DFT results

Q: What does r2SCAN meta-GGA give for InAuY (space group P-62m, #189)?
A: The rms displacement at 298 K (Y, c) is 0.085 Å, the rms displacement at 298 K (Y, perpendicular to c) is 0.088 Å, the rms displacement at 298 K (Au, c) is 0.108 Å, the rms displacement at 298 K (Au, perpendicular to c) is 0.087 Å, the rms displacement at 298 K (In, c) is 0.099 Å and the rms displacement at 298 K (In, perpendicular to c) is 0.085 Å.

Task: estimate the HSE06 hybrid DFT result for Al₄Pt₂RhCu (space group P4mm, #99).
Answer: volume 14 Å³/atom

Task: estimate the r²SCAN+rVV10 result for La₀.₆₃Al₀.₁₉Hf₀.₀₉Y₀.₀₉O₀.₉₁N₀.₄₃ glass (remark: a learned potential made the glass; this method failed its lab check; its conductivities tend to be low).
Answer: Allen-Feldman thermal conductivity (600 K) 0.789 W/(m K)

Task: estimate the HSE06 hybrid DFT result for the (210) Cd₈Te₇Se surface (space group F-43m, #216) (terminated by half a plane of Te over Cd, from the bulk band edges).
Answer: surface ionization energy 6.2 eV

Q: What does r²SCAN+DMFT at 600 K with a fixed double counting, paramagnetic give for Cu₅Co₃ (space group R-3m, #166)?
A: The paramagnet's gap by DMFT is 0.0 eV, the largest instantaneous local moment along one axis by DMFT is 1.54 μB and the paramagnet's largest lasting local moment along one axis by DMFT is 0.60 μB.

Task: estimate the r²SCAN+rVV10 result for SnGaAg₂Se₄ (space group I-4, #82).
Answer: mean Bader basin volume (Ag) 23.9 Å³, mean Bader basin volume (Ga) 15.1 Å³, mean Bader basin volume (Sn) 25.9 Å³ and mean Bader basin volume (Se) 31.8 Å³

Task: estimate the PET-OMat-S (machine-learned potential) result for Ru₄MoGe₃ (space group I4/mmm, #139) (remark: without LO-TO splitting).
Answer: highest zone-center phonon 250 cm-1

Q: What does r²SCAN with HSE06's shift give for glassy hafnium silicon oxynitride (Hf0.77Si0.23O1.24N0.507) (remark: a learned potential made the glass)?
A: The calculated Tauc gap is 4.116 eV and the refractive index at 633 nm is 2.178.

Q: What does DFT (PBEsol) give for HgMg₃O₄ (space group Imm2, #44)?
A: The lowest optical phonon at the zone centre (negative if imaginary) is 48.50 cm⁻¹.

Q: What does r2SCAN meta-GGA give for CrCo₃Mg₂S₈ (space group R-3m, #166) (T/K = 300)?
A: The frequency below which heat is carried (50%) is 66 cm-1 and the frequency below which heat is carried (90%) is 178 cm-1.

Q: What does r2SCAN meta-GGA give for Fe7Ga12Al12 (space group Pm-3)?
A: The magnetic moment is 0.0 μB/atom.

Q: What does r²SCAN+SOC give for Ga₂CdSe₂S₂ (space group C2, #5)?
A: The valence split off energy is 0.25 eV, the valence spin splitting is 0.00 meV, the valence spin splitting coefficient α is 0.17 eV Å, the conduction spin splitting is 0.00 meV and the conduction spin splitting coefficient α is 0.13 eV Å.

Task: estimate the r²SCAN+SOC result for C₅H₂N₄ (space group Pca2₁, #29).
Answer: valence spin splitting 0.00 meV and conduction spin splitting 0.00 meV

Task: estimate the r²SCAN+U result for CrCaSi₂O₆ (space group C2/c, #15).
Answer: energy above hull 77 meV/atom and density 3.51 g/cm³

Task: estimate the r2SCAN meta-GGA result for the (100) L10-ordered GaMn surface (terminated by half a plane of Mn over Ga).
Answer: tensile surface stress averaged over directions 0.9 N/m

Task: estimate the r2SCAN meta-GGA result for HfHo₂S₅ (space group Pnma, #62) (T/K = 300).
Answer: frequency below which heat is carried (50%) 41 cm-1 and frequency below which heat is carried (90%) 106 cm-1